Calculated properties

r2SCAN run on GdBi2O4At (P4/mmm) finished: absolute local spin moment on Gd including SOC = 6.86 μB
r2SCAN+U run on SmCrO4 (I4122) finished: modulus of the oxygen nuclear quadrupole coupling e²Qq/h = 2.71 MHz, highest O NQR frequency = 0.725 MHz